DFT results

Task: estimate the r²SCAN result for crystalline TaAlN2 on amorphous HfO2 with 7 O/nm² between them (remark: a learned potential made the glass; this method failed its lab check).
Answer: Φ_m,eff 4.357 eV

Q: What does r²SCAN give for a film of CrPt on a-SiO₂ (remark: a learned potential made the glass)?
A: The Φ_m,eff is 4.471 eV, the work function of the separated electrode is 4.501 eV and the unrelaxed W_sep is 1.117 J/m2.

Task: estimate the r²SCAN result for a film of NbV on a-Al₂O₃ (remark: a learned potential made the glass; this method failed a lab check: effective work function on HfO₂).
Answer: Φ_m,eff 3.717 eV

Q: What does r²SCAN give for a film of crystalline Mo₃Ru on a-ZrO₂, with 4.5 interfacial O atoms per nm² (remark: a learned potential made the glass; this method failed its lab check)?
A: The Φ_m,eff is 4.382 eV.

Task: estimate the r²SCAN result for AlSn on amorphous HfO2 (remark: a learned potential made the glass; this method failed a lab check: effective work function on HfO₂).
Answer: Φ_m,eff 3.58 eV

Q: What does r²SCAN give for a film of Hf₃Si on a-Al₂O₃ (remark: a learned potential made the glass; this method failed a lab check: effective work function on HfO₂)?
A: The Φ_m,eff is 3.69 eV.

Task: estimate the r²SCAN result for GaW on amorphous Al2O3 (remark: a learned potential made the glass; this method failed a lab check: effective work function on HfO₂).
Answer: Φ_m,eff 4.11 eV

Q: What does r²SCAN give for Sr3Ir on amorphous HfO2 (remark: a learned potential made the glass; this method failed a lab check: effective work function on HfO₂)?
A: The Φ_m,eff is 3.26 eV.

Q: What does r²SCAN give for a film of largely disordered CaHf on a-Al₂O₃, with 4.5 interfacial O atoms per nm² (remark: a learned potential made the glass; this method failed its lab check)?
A: The Φ_m,eff is 3.294 eV.

Task: estimate the r²SCAN result for a film of crystalline Nb₃Re on a-ZrO₂, with 4.5 interfacial O atoms per nm² (remark: a learned potential made the glass; this method failed its lab check).
Answer: Φ_m,eff 3.774 eV

Q: What does r²SCAN give for Zn on amorphous ZrO2 (remark: a learned potential made the glass; this method failed a lab check: effective work function on HfO₂)?
A: The Φ_m,eff is 4.014 eV.

Q: What does r²SCAN give for a film of MoRu on a-HfSiO₄ (remark: a learned potential made the glass; this method failed a lab check: effective work function on HfO₂)?
A: The Φ_m,eff is 4.320 eV.